Calculated properties

Compound	Space group	System	Method	Remark	Result
m-ZrO2	-	(Sr_Zr + V_O) complex	r2SCAN	the host may rearrange around Sr_Zr–v_O(+2); the host may rearrange around Sr_Zr(0)	association energy (Sr_Zr^0 + V_O^2+ -> (Sr_Zr–V_O)^2+, positive means attraction) 0.93 eV
AlN	-	(Ge_Al + O_N) complex	HSE06	-	association energy (Ge_Al^1+ + O_N^1+ -> (Ge_Al–O_N)^2+, positive means attraction) -1.12 eV; association energy (Ge_Al^1- + O_N^1+ -> (Ge_Al–O_N)^0, positive means attraction) 2.29 eV; association energy (Ge_Al^1- + O_N^1- -> (Ge_Al–O_N)^2-, positive means attraction) 1.85 eV
InGaZnO4	P2/m, monoclinic	(F_O + Sn_Ga) complex, chemically ordered alloy	PBE0	-	association energy (F_O^1+ + Sn_Ga^1+ -> (F_O–Sn_Ga)^2+, positive means attraction) -0.81 eV
bixbyite Y2O3	-	(F_O + Hf_Y) complex	HSE06	-	association energy (F_O^1+ + Hf_Y^1+ -> (F_O–Hf_Y)^2+, positive means attraction) -0.42 eV; association energy (F_O^1- + Hf_Y^1+ -> (F_O–Hf_Y)^0, positive means attraction) 0.44 eV; association energy (F_O^1- + Hf_Y^0 -> (F_O–Hf_Y)^1-, positive means attraction) 0.26 eV; association energy (F_O^1- + Hf_Y^1- -> (F_O–Hf_Y)^2-, positive means attraction) 0.15 eV
α-quartz SiO2	-	(C_O + Cu_i) complex	HSE06	the host may rearrange around C_O–Cu_i(-3); C_O–Cu_i(-3) may not be converged; the host may rearrange around Cu_i(-1)	association energy (n-type limit, EF = Ec, positive means attraction) 0.15 eV
m-HfO2	-	(Ba_Hf + In_Hf) complex	HSE06	the host may rearrange around Ba_Hf–In_Hf(0); the host may rearrange around Ba_Hf(+1); a lower state of Ba_Hf(+1) may be missing; the host may rearrange around In_Hf(+1)	association energy (Fermi level at the host's own trapped hole's level, positive means attraction) 0.31 eV
4H-SiC	-	(As_Si + V_C) complex	r2SCAN	-	association energy (As_Si^1+ + V_C^2+ -> (As_Si–V_C)^3+, positive means attraction) -0.18 eV; association energy (As_Si^1+ + V_C^1+ -> (As_Si–V_C)^2+, positive means attraction) 0.74 eV; association energy (As_Si^1+ + V_C^0 -> (As_Si–V_C)^1+, positive means attraction) 1.67 eV; association energy (As_Si^1+ + V_C^1- -> (As_Si–V_C)^0, positive means attraction) 2.30 eV; association energy (As_Si^1+ + V_C^2- -> (As_Si–V_C)^1-, positive means attraction) 2.62 eV
Si	-	(C_Si + Ni_i) complex	r2SCAN	-	association energy (C_Si^0 + Ni_i^0 -> (C_Si–Ni_i)^0, positive means attraction) 0.14 eV
wurtzite GaN	P63mc	C on N's site next to a vacancy of Ga	HSE06	C_N–v_Ga(0) can rearrange into a lower defect; C_N–v_Ga can rearrange into a lower defect	association energy (C_N^0 + V_Ga^0 -> (C_N–V_Ga)^0, positive means attraction) 2.85 eV
HfZrO4	Pc	Al on Hf's site next to Y on Zr's site, an ordered alloy	HSE06	the host may rearrange around Al_Hf–Y_Zr(0)	association energy (Al_Hf^0 + Y_Zr^0 -> (Al_Hf–Y_Zr)^0, positive means attraction) 1.33 eV
α-Al2O3	R-3c, rhombohedral	(Ge_Al + Ti_Al) complex	HSE06	some electrons of Ge_Al(-3) may be the host's own	association energy (Ge_Al^3- + Ti_Al^1- -> (Ge_Al–Ti_Al)^4-, positive means attraction) -0.44 eV
zinc-blende BAs	-	(Be_B + Si_As) complex	r2SCAN	-	association energy (Be_B^1- + Si_As^1- -> (Be_B–Si_As)^2-, positive means attraction) -1.20 eV
zinc-blende InP	F-43m	O on P's site next to P on In's site	HSE06	-	association energy (O_P^1+ + P_In^2+ -> (O_P–P_In)^3+, positive means attraction) 0.39 eV; association energy (O_P^1+ + P_In^0 -> (O_P–P_In)^1+, positive means attraction) 2.04 eV
zinc-blende GaAs	F-43m	Mg on Ga's site next to S on As's site	r2SCAN	-	association energy (Mg_Ga^1- + S_As^1+ -> (Mg_Ga–S_As)^0, positive means attraction) 0.81 eV
zinc-blende BN	-	(O_N + O_N) complex	PBE0	-	association energy (O_N^1+ + O_N^1+ -> (O_N–O_N)^2+, positive means attraction) -0.75 eV; association energy (O_N^1- + O_N^1+ -> (O_N–O_N)^0, positive means attraction) 2.05 eV
MgO	-	(B_Mg + H_i) complex	r2SCAN	-	association energy (B_Mg^1+ + H_i^1+ -> (B_Mg–H_i)^2+, positive means attraction) 1.17 eV; association energy (B_Mg^1+ + H_i^1- -> (B_Mg–H_i)^0, positive means attraction) 4.30 eV
monoclinic Ga2O3	-	(S_O + Zn_Ga) complex	HSE06	-	association energy (S_O^2+ + Zn_Ga^1- -> (S_O–Zn_Ga)^1+, positive means attraction) 1.09 eV; association energy (S_O^0 + Zn_Ga^1- -> (S_O–Zn_Ga)^1-, positive means attraction) 0.26 eV
2H-MoS2	P63/mmc	Cl on S's site next to Re on Mo's site	HSE06	the donor level of Re_Mo is probably too deep	association energy (p-type limit, EF = Ev, positive means attraction) -0.72 eV; association energy (EF = Ev + Eg/2, positive means attraction) 0.03 eV; association energy (n-type limit, EF = Ec, positive means attraction) 0.49 eV; association energy (neutral pair from neutral constituents, positive means attraction) 0.49 eV
bixbyite In2O3	Ia-3, cubic	(Ge_In + W_In) complex	HSE06	-	association energy (Ge_In^1+ + W_In^3+ -> (Ge_In–W_In)^4+, positive means attraction) -0.72 eV; association energy (Ge_In^1+ + W_In^3+ + 2 e⁻ -> (Ge_In–W_In)^2+, positive means attraction) -0.47 eV
alpha-quartz GeO2	-	(P_Ge + V_O) complex	HSE06	-	association energy (EF = Ev + Eg/2, positive means attraction) -1.04 eV
ZrSiO4	I41/amd, tetragonal	(Y_Zr + V_O) complex	HSE06	-	association energy (Y_Zr^1- + V_O^2+ -> (Y_Zr–V_O)^1+, positive means attraction) 0.86 eV; association energy (Y_Zr^1- + V_O^0 -> (Y_Zr–V_O)^1-, positive means attraction) 0.26 eV
zircon-type HfSiO4	-	(F_O + H_i) complex	HSE06	-	association energy (p-type limit, EF = Ev, positive means attraction) -0.27 eV; association energy (EF = Ev + Eg/2, positive means attraction) -0.27 eV; association energy (neutral pair from neutral constituents, positive means attraction) 4.17 eV
rutile SnO2	P42/mnm	Ta on Sn's site next to a vacancy of Sn	r2SCAN	the host may rearrange around Ta_Sn–v_Sn(0); Ta_Sn–v_Sn can rearrange into a lower defect; the host may rearrange around v_Sn(-1); v_Sn can rearrange into a lower defect	association energy (Ta_Sn^1+ + V_Sn^1- -> (Ta_Sn–V_Sn)^0, positive means attraction) 2.01 eV
GaP	-	(Si_Ga + Te_P) complex	HSE06	-	association energy (p-type limit, EF = Ev, positive means attraction) -0.55 eV; association energy (EF = Ev + Eg/2, positive means attraction) -0.55 eV; association energy (n-type limit, EF = Ec, positive means attraction) 0.97 eV; association energy (neutral pair from neutral constituents, positive means attraction) 0.97 eV